Simulation summary

Q: What does OFR2 give for a neutral Cu-on-Co antisite in Nb2Co3Cu in R-3m (24-atom cell, from the pure elements) (remark: doubtful: it includes the strain energy of another functional's geometry)?
A: The formation energy is 0.33 eV.

Q: What does LDA (VWN) give for Hf2InN in P63/mmc?
A: The density of states within about 0.2 eV of the Fermi level is 0.360 states/eV per atom.

Q: What does PBEsol give for TiRh3 in Pm-3m ([111] axis strained uniaxially by -1.5%)?
A: The lowest optical phonon at the zone centre (negative if imaginary) is 172.5 cm⁻¹.

Q: What does r2SCAN+rVV10 give for La3SbS6 in Cmc21?
A: The mean Bader charge (La) is 1.94 e, the mean Bader charge (Sb) is 1.24 e and the mean Bader charge (S) is -1.18 e.

Q: What does r2SCAN give for LaYPd4Ga2 in P-6m2?
A: The absorption of a small sphere in water (400 to 700 nm) is 25 μm²/μm³ and the absorption of a small sphere in water (700 to 1350 nm) is 5.1 μm²/μm³.

Task: estimate the r2SCAN result for MnCu4Ga in Cmmm.
Answer: permittivity at 633 nm (ε1) -8.1 and permittivity at 633 nm (ε2) 14

Task: estimate the r2SCAN+rVV10 result for Cu2BeSiTe4 in I-4.
Answer: volume 24.8 Å³ per atom

Q: What does r2SCAN give for marcasite-type RuSb2?
A: The elastic constant (C44) is 53.4 GPa, the elastic constant (C55) is 102 GPa and the elastic constant (C66) is 123 GPa.

Task: estimate the r2SCAN result for FeAu9Cu2 in P4/mmm (in the unit cell of FePt9Cu2).
Answer: net magnetic moment 0.26 μB per atom

Q: What does r2SCAN give for Pd6Au2In in C2/m?
A: The absorption of a small sphere in water (400 to 700 nm) is 19 μm²/μm³ and the absorption of a small sphere in water (700 to 1350 nm) is 4.1 μm²/μm³.

Q: What does r2SCAN+rVV10 with HSE06 band edges give for arsenic on the germanium site in orthorhombic GeS2 (Wyck. 8a, frac. coords. 0 0 0, most defect-favoring growth limit)?
A: The formation energy with Fermi level in mid gap is 0.93 eV.

Q: What does r2SCAN give for Rh3Te2 in Ibam?
A: The mean interband ε2 from 800 to 2500 nm is 34.

Task: estimate the r2SCAN+rVV10 result for La4Pt2I3 in P-3m1.
Answer: colour CIELAB (L*) 55, colour CIELAB (a*) 5, colour CIELAB (b*) 5 and colour CIELAB (C*) 7

Q: What does r2SCAN give for Nb6AlTe in Pm-3?
A: The mean Bader charge (Nb) is 0.21 e, the mean Bader charge (Al) is -0.03 e and the mean Bader charge (Te) is -1.23 e.

Task: estimate the r2SCAN+rVV10 with HSE06 band edges result for the antifluorite Na2Te(111)/fluorite ThO2(111) interface.
Answer: valence offset (film less substrate) 2.24 eV and conduction offset (film less substrate) -1.07 eV

Q: What does r2SCAN+rVV10 give for I4/m Ti5Se4(100) on P-4m2 InGaP2(100) [zincblende (110)] (remark: this method failed a lab check: work of separation)?
A: The work of separation is 0.47 J/m².

Q: What does r2SCAN give for Ta3Nb2Au2 in P-1?
A: The formation energy is -0.04 eV per atom.

Task: estimate the HSE06+SOC result for valence-band holes in Mg2ZrSnO6 in R3.
Answer: Seebeck coefficient at 300 K (doping 1e+18 per cm³) 819 μV/K, Seebeck coefficient at 300 K (doping 1e+19 per cm³) 620 μV/K, Seebeck coefficient at 300 K (doping 1e+20 per cm³) 422 μV/K and Seebeck coefficient at 300 K (doping 1e+21 per cm³) 227 μV/K

Task: estimate the r2SCAN+rVV10 result for cubic YZn(100)/orthorhombic SrSnO3(010) (remark: this method failed a lab check: work of separation).
Answer: work of separation 3.99 J/m²

Task: estimate the HSE06 result for the Ti2Ge (101) surface in I4/mcm (film 15.6 angstroms in thickness).
Answer: work function 3.60 eV

Q: What does r2SCAN+rVV10 give for C10H14CrN2NaO8 in C2/c?
A: The site moments (Cr) is 2.40 μB.

Q: What does r2SCAN give for La4CeN5 in I4?
A: The absorption of a small sphere in water (400 to 700 nm) is 10 μm²/μm³ and the absorption of a small sphere in water (700 to 1350 nm) is 11 μm²/μm³.

Task: estimate the r2SCAN result for Ti4SnSbN2 in P-6m2.
Answer: electrons per atom (filled shells, Ti 3d) 2.8, band centre from the Fermi level (filled shells, Ti 3d) -2.52 eV, electrons per atom (filled shells, Sn 5s) 1.5, band centre from the Fermi level (filled shells, Sn 5s) -7.80 eV, electrons per atom (filled shells, Sn 5p) 2.9 and band centre from the Fermi level (filled shells, Sn 5p) -3.50 eV

Q: What does AM05 give for TiVSi in P4/nmm ([100] axis strained uniaxially by -1%)?
A: The volume is 14.1 Å³ per atom.

Task: estimate the r2SCAN+U result for BaCo2RuO5 in P1.
Answer: volume 13.0 Å³ per atom

Task: estimate the r2SCAN result for Y3Pd2 in P4/mbm.
Answer: resistivity times mean free path along worst axis 48.7 ×10⁻¹⁶ Ω m²

Q: What does r2SCAN give for PbF3 in Fm-3m (on the lattice of SnF3)?
A: The lowest optical phonon at the zone centre (negative if imaginary) is -100.2 cm⁻¹, the mean electronic relative permittivity is 3.162, the long-wavelength refractive index (mean over directions) is 1.778 and the birefringence (extraordinary less ordinary index) is 0.000.

Q: What does r2SCAN shifted to the HSE06 gap give for SrCaYBiO6 in P-4n2?
A: The refractive index at 589 nm (across c) is 2.01 and the refractive index at 589 nm (along c) is 2.03.

Task: estimate the r2SCAN result for the (001) surface of Cu3Mo2O9 in Pnma (ending in O over O and Mo, from the bulk band edges).
Answer: surface ionization energy 8.14 eV

Task: estimate the r2SCAN+rVV10 with HSE06 band edges result for the zirconium vacancy in Ba2ZrS4 in I4/mmm (at the defect's most favorable μ limit) (remark: The perfect crystal gains by a distortion that a defect or a carrier set off in another calculation, so it is probably unstable at 0 K, and these numbers are for the undistorted form).
Answer: formation energy with Fermi level at valence band top (charge +2) -0.13 eV, formation energy with Fermi level at valence band top (charge 0) 2.04 eV, formation energy with Fermi level at valence band top (charge -1) 3.92 eV, formation energy with Fermi level at valence band top (charge -2) 4.86 eV, formation energy with Fermi level at valence band top (charge -3) 6.59 eV and formation energy with Fermi level at valence band top (charge -4) 7.81 eV

Q: What does r2SCAN+rVV10 give for TlInBrCl in R3m?
A: The field gradient Vzz (Tl) is -4.67 ×10²¹ V/m², the field gradient's asymmetry (Tl) is 0.00, the field gradient Vzz (In) is -1.10 ×10²¹ V/m², the field gradient's asymmetry (In) is 0.00, the quadrupole coupling size (In) is 20.5 MHz and the highest NQR line (In) is 3.42 MHz.

Q: What does r2SCAN+SOC give for Hf4Nb2Al3C3 in C2/c (remark: doubtful: it includes the strain energy of another functional's geometry)?
A: The formation energy is -0.76 eV per atom.